Simulation summary

Calculations on Li2SrSnS4 in I-42m with DFT-r2SCAN (remark: signs depend on the cell's orientation) yield a piezoelectric stress coefficient e14 of -0.20 C/m2 and a piezoelectric stress coefficient e36 of -0.62 C/m2.

Calculations on SnHPO3 in Cc, monoclinic with r2SCAN+rVV10 and r2SCAN (remark: signs depend on the cell's orientation) yield a piezoelectric stress coefficient e11 of 0.38 C/m2, a piezoelectric stress coefficient e12 of -0.01 C/m2, a piezoelectric stress coefficient e13 of 0.26 C/m2, a piezoelectric stress coefficient e15 of 0.01 C/m2, a piezoelectric stress coefficient e24 of 0.21 C/m2 and a piezoelectric stress coefficient e26 of -0.38 C/m2.

With r2SCAN+U and HSE06, we obtain for strontium aluminum vanadium oxide (Sr2AlVO5) in Ima2, orthorhombic (remark: signs depend on the cell's orientation) a piezoelectric stress coefficient e15 of -0.40 C/m2, a piezoelectric stress coefficient e24 of -0.18 C/m2, a piezoelectric stress coefficient e31 of -0.53 C/m2, a piezoelectric stress coefficient e32 of -0.31 C/m2 and a piezoelectric stress coefficient e33 of 0.20 C/m2.

With r2SCAN+rVV10 and PBEsol+U, we obtain for AgMnInTe3 in Cm (remark: signs depend on the cell's orientation) a piezoelectric stress coefficient e31 of 0.08 C/m2, a piezoelectric stress coefficient e32 of -0.06 C/m2, a piezoelectric stress coefficient e33 of 0.01 C/m2 and a piezoelectric stress coefficient e35 of 0.00 C/m2.

With DFT-r2SCAN, we obtain for bismuth copper scandium sulfide (Bi2CuScS5) in Cmc21, orthorhombic (remark: signs depend on the cell's orientation) a piezoelectric stress coefficient e15 of -1.50 C/m2, a piezoelectric stress coefficient e24 of -0.10 C/m2, a piezoelectric stress coefficient e31 of -0.35 C/m2, a piezoelectric stress coefficient e32 of 0.06 C/m2 and a piezoelectric stress coefficient e33 of -1.19 C/m2.

With r2SCAN+U and HSE06, we obtain for V3WP6O24 in P1, triclinic (remark: signs depend on the cell's orientation) a piezoelectric stress coefficient e31 of -0.05 C/m2, a piezoelectric stress coefficient e32 of -0.03 C/m2, a piezoelectric stress coefficient e33 of 0.01 C/m2, a piezoelectric stress coefficient e34 of -0.10 C/m2, a piezoelectric stress coefficient e35 of -0.03 C/m2 and a piezoelectric stress coefficient e36 of 0.07 C/m2.

Calculations on Gd3NbO7 in C2221 with DFT-PBEsol (remark: signs depend on the cell's orientation) yield a piezoelectric stress coefficient e14 of -0.15 C/m2, a piezoelectric stress coefficient e25 of 0.07 C/m2 and a piezoelectric stress coefficient e36 of -0.57 C/m2.

With DFT-r2SCAN, we obtain for ZnH4C4O4 in C2 (remark: signs depend on the cell's orientation) a piezoelectric stress coefficient e14 of 0.00 C/m2, a piezoelectric stress coefficient e16 of 0.33 C/m2, a piezoelectric stress coefficient e21 of 0.22 C/m2, a piezoelectric stress coefficient e22 of 0.20 C/m2, a piezoelectric stress coefficient e23 of 0.08 C/m2 and a piezoelectric stress coefficient e25 of 0.07 C/m2.

Calculations on SiSe2 in I-42d, tetragonal with r2SCAN+rVV10 and r2SCAN (remark: signs depend on the cell's orientation) yield a piezoelectric stress coefficient e14 of -0.01 C/m2 and a piezoelectric stress coefficient e36 of 0.11 C/m2.

With DFT-r2SCAN, we obtain for Ga2ZnSe2S2 in P1, triclinic (remark: signs depend on the cell's orientation) a piezoelectric stress coefficient e21 of -0.01 C/m2, a piezoelectric stress coefficient e22 of 0.01 C/m2, a piezoelectric stress coefficient e23 of 0.00 C/m2, a piezoelectric stress coefficient e24 of -0.02 C/m2, a piezoelectric stress coefficient e25 of -0.08 C/m2 and a piezoelectric stress coefficient e26 of 0.02 C/m2.

Calculations on CrNb3(PO4)6 in R3 with r2SCAN+U and HSE06 (remark: signs depend on the cell's orientation) yield a piezoelectric stress coefficient e11 of 0.00 C/m2, a piezoelectric stress coefficient e14 of 0.07 C/m2, a piezoelectric stress coefficient e15 of 0.11 C/m2, a piezoelectric stress coefficient e22 of 0.09 C/m2, a piezoelectric stress coefficient e31 of 0.08 C/m2 and a piezoelectric stress coefficient e33 of -0.02 C/m2.

With DFT-r2SCAN, we obtain for LiKSO4 in P31c, trigonal (remark: signs depend on the cell's orientation) a piezoelectric stress coefficient e11 of 0.09 C/m2, a piezoelectric stress coefficient e15 of 0.10 C/m2, a piezoelectric stress coefficient e31 of 0.11 C/m2 and a piezoelectric stress coefficient e33 of -0.21 C/m2.